Calculations on Rb3NiO2(O2)2 in P-1, no. 2 with r2SCAN+U yield a formation enthalpy of -1.08 eV atom⁻¹.
With r2SCAN+rVV10 with independent particles and HSE06's gap, we obtain for C3N4 in Cmcm, no. 63 an ε∞ (IPA) of 4.60, a variation of the optical absorption onset with polarisation of 0.49 eV, a theoretical maximum solar cell efficiency for a film 500 nm thick of 3.5 % and an α(589 nm) of 0.00 per μm.